DFT results

Gd<sub>2</sub>Mo<sub>4</sub>O<sub>15</sub> (#2) by DFT-r2SCAN → unit cell volume 958.2 Å³, number of formula units Z 3
Sr<sub>4</sub>Bi<sub>2</sub>O (#139) by r2SCAN+rVV10 → unit cell volume 436.1 Å³, number of atoms in the cell 14, volume per atom 31.15 Å³
Zr<sub>2</sub>NbAuN (#123) by DFT-r2SCAN → unit cell volume 84.06 Å³, number of formula units Z 1
Hf3NbB4 (Amm2) by DFT-r2SCAN → unit cell volume 200.0 Å³, number of formula units Z 2
ZrTiSe<sub>3</sub>Te (#8) by r2SCAN+rVV10 → unit cell volume 304.7 Å³, number of formula units Z 2, volume per atom 25.39 Å³
In5NP2As2 (R3m) by GFN1-xTB (tight binding) → unit cell volume (hexagonal axes) 750.1 Å³, number of atoms in the cell 30
CsRbCdSnTe<sub>4</sub> (#43) by r2SCAN+rVV10 → unit cell volume (Z = 8) 2629 Å³
AlGaP2 (P-4m2) by MS2 → unit cell volume (4 atoms) 82.45 Å³